We ran r²SCAN on Ba2Au4InGa3 (space group P-4m2) and found that its Bader volume averaged over Ba sites is 25.8 Å³, its Bader volume averaged over Au sites is 27.5 Å³, its Bader volume averaged over In sites is 21.6 Å³ and its Bader volume averaged over Ga sites is 17.8 Å³. We ran r²SCAN on ScPd4Ga (space group C2/m) and found that its Bader volume averaged over Sc sites is 9.8 Å³, its Bader volume averaged over Pd sites is 17.6 Å³ and its Bader volume averaged over Ga sites is 12.7 Å³. We ran r2SCAN+rVV10 on K2NbI8 (space group C2/m) and found that its Bader volume averaged over K sites is 23.0 Å³, its Bader volume averaged over Nb sites is 14.4 Å³ and its Bader volume averaged over I sites is 49.9 Å³. When NpCm2N4 (space group Pbam) is calculated with r²SCAN, the Bader volume averaged over Np sites is 15.0 Å³, the average Bader volume of Cm is 17.5 Å³ and the Bader volume averaged over N sites is 13.4 Å³. When BaThP2O8 (space group C2) is calculated with r²SCAN, the Bader volume averaged over Ba sites is 24.8 Å³, the Bader volume averaged over Th sites is 17.3 Å³, the Bader volume averaged over P sites is 2.8 Å³ and the Bader volume averaged over O sites is 15.9 Å³. When CsAgHgS2 (space group Cmme) is calculated with r2SCAN+rVV10, the Bader volume averaged over Cs sites is 36.8 Å³, the Bader volume averaged over Ag sites is 23.2 Å³, the Bader volume averaged over Hg sites is 22.3 Å³ and the Bader volume averaged over S sites is 28.4 Å³. When AgY3SiSe7 (space group P6_3) is calculated with r²SCAN, the Bader volume averaged over Ag sites is 18.8 Å³, the Bader volume averaged over Y sites is 15.7 Å³, the Bader volume averaged over Si sites is 7.8 Å³ and the Bader volume averaged over Se sites is 30.0 Å³. When BiAc2Rb3S6 (space group C2/m) is calculated with r2SCAN+rVV10, the Bader volume averaged over Rb sites is 28.6 Å³, the Bader volume averaged over Bi sites is 23.1 Å³, the Bader volume averaged over Ac sites is 25.1 Å³ and the Bader volume averaged over S sites is 35.6 Å³. When Fe3N2 (space group Pbcm) is calculated with r²SCAN, the Bader volume averaged over Fe sites is 10.3 Å³ and the Bader volume averaged over N sites is 11.0 Å³. When Sn3Rh4ScLa2 (space group P-4m2) is calculated with r²SCAN, the Bader volume averaged over La sites is 22.8 Å³, the Bader volume averaged over Sc sites is 11.9 Å³, the Bader volume averaged over Rh sites is 23.6 Å³ and the Bader volume averaged over Sn sites is 21.8 Å³. We ran r²SCAN on RuUSb (space group P-62m) and found that its Bader volume averaged over U sites is 20.8 Å³, its Bader volume averaged over Ru sites is 20.1 Å³ and its Bader volume averaged over Sb sites is 22.4 Å³. We ran r2SCAN+rVV10 on zirconium(IV) sulfide (space group I4/m) and found that its Bader volume averaged over Zr sites is 12.4 Å³ and its Bader volume averaged over S sites is 30.0 Å³. When Sc5Ag3 (space group P4/mmm) is calculated with r²SCAN, the Bader volume averaged over Ag sites is 29.6 Å³. We ran r²SCAN on SnIr4Ca2Ge3 (space group P-4m2) and found that its Bader volume averaged over Ca sites is 13.2 Å³, its Bader volume averaged over Ir sites is 24.0 Å³, its Bader volume averaged over Sn sites is 17.8 Å³ and its Bader volume averaged over Ge sites is 15.7 Å³. We ran r2SCAN+rVV10 on C16H19BrO3S (space group P-1) and found that its Bader volume averaged over C sites is 9.1 Å³, its Bader volume averaged over H sites is 6.7 Å³, its Bader volume averaged over O sites is 16.8 Å³, its Bader volume averaged over S sites is 6.7 Å³ and its Bader volume averaged over Br sites is 34.3 Å³. We ran r2SCAN+rVV10 on TaFr2SCl5 (space group I4mm) and found that its Bader volume averaged over Fr sites is 39.5 Å³, its Bader volume averaged over Ta sites is 11.4 Å³, its Bader volume averaged over S sites is 32.7 Å³ and its Bader volume averaged over Cl sites is 31.0 Å³. When C4H8Cl2GeO2 (space group C2/c) is calculated with r2SCAN+rVV10, the Bader volume averaged over Ge sites is 19.2 Å³, the Bader volume averaged over H sites is 6.4 Å³, the Bader volume averaged over C sites is 7.4 Å³, the Bader volume averaged over O sites is 12.2 Å³ and the Bader volume averaged over Cl sites is 31.2 Å³. We ran r²SCAN on La2Ni3Ir (space group R-3m) and found that its Bader volume averaged over La sites is 19.1 Å³, its Bader volume averaged over Ni sites is 14.2 Å³ and its Bader volume averaged over Ir sites is 20.7 Å³. We ran r²SCAN on Nb3PaK4O12 (space group Im-3m) and found that its Bader volume averaged over K sites is 16.4 Å³, its Bader volume averaged over Pa sites is 14.9 Å³, its Bader volume averaged over Nb sites is 9.1 Å³ and its Bader volume averaged over O sites is 13.8 Å³. When cubic rubidium hexafluorotitanate(IV) (space group Fm-3m) is calculated with r²SCAN, the Bader volume averaged over Rb sites is 25.4 Å³, the Bader volume averaged over Ti sites is 6.4 Å³ and the Bader volume averaged over F sites is 16.2 Å³. When Ni2Ca3Ge2 (space group Pbcm) is calculated with r²SCAN, the Bader volume averaged over Ca sites is 14.6 Å³, the Bader volume averaged over Ni sites is 19.7 Å³ and the Bader volume averaged over Ge sites is 29.7 Å³. We ran r²SCAN on LaPdCuAu (space group R3m) and found that its Bader volume averaged over La sites is 21.8 Å³, its Bader volume averaged over Pd sites is 21.6 Å³, its Bader volume averaged over Cu sites is 15.0 Å³ and its Bader volume averaged over Au sites is 24.9 Å³. When CuAgSe4 (space group P2/c) is calculated with r²SCAN, the Bader volume averaged over Ag sites is 20.3 Å³, the Bader volume averaged over Cu sites is 13.5 Å³ and the Bader volume averaged over Se sites is 25.2 Å³. We ran r²SCAN on Pt2Pd13 (space group P-1) and found that its Bader volume averaged over Pd sites is 14.8 Å³ and its Bader volume averaged over Pt sites is 16.7 Å³. When monoclinic Al2Nd4O9 is calculated with r²SCAN, the Bader volume averaged over Nd sites is 17.1 Å³, the Bader volume averaged over Al sites is 3.6 Å³ and the Bader volume averaged over O sites is 16.8 Å³. When Ga4IrNiSc2 (space group Amm2) is calculated with r²SCAN, the Bader volume averaged over Sc sites is 11.2 Å³, the Bader volume averaged over Ni sites is 16.2 Å³, the Bader volume averaged over Ir sites is 23.8 Å³ and the Bader volume averaged over Ga sites is 16.5 Å³. We ran r²SCAN on Pt2Rh4Zr2B (space group I4/mmm) and found that its Bader volume averaged over Zr sites is 12.2 Å³, its Bader volume averaged over Rh sites is 16.2 Å³, its Bader volume averaged over Pt sites is 18.6 Å³ and its Bader volume averaged over B sites is 5.4 Å³. When Co15Ti2Y2 (space group R-3m) is calculated with r²SCAN, the Bader volume averaged over Y sites is 14.2 Å³, the Bader volume averaged over Ti sites is 10.1 Å³ and the Bader volume averaged over Co sites is 13.3 Å³. We ran r²SCAN on Ni4Sc5Y (space group P4/mmm) and found that its Bader volume averaged over Y sites is 29.7 Å³, its Bader volume averaged over Sc sites is 12.9 Å³ and its Bader volume averaged over Ni sites is 21.8 Å³. We ran r²SCAN on Rh4NiTi5 (space group P4/mmm) and found that its Bader volume averaged over Ti sites is 9.7 Å³, its Bader volume averaged over Ni sites is 16.5 Å³ and its Bader volume averaged over Rh sites is 20.0 Å³. When Fe12Sc (space group I4/mmm) is calculated with r²SCAN, the Bader volume averaged over Sc sites is 11.0 Å³ and the Bader volume averaged over Fe sites is 12.9 Å³. We ran r²SCAN on Ca3La2Ag9 (space group C222) and found that its Bader volume averaged over Ca sites is 14.0 Å³, its Bader volume averaged over La sites is 25.1 Å³ and its Bader volume averaged over Ag sites is 26.0 Å³.